Computed values

compound, space group, functional, volume of the conventional unit cell (22 atoms) [Å³]
Pa2CeK2Se6, C2/m, r²SCAN+rVV10, 721.8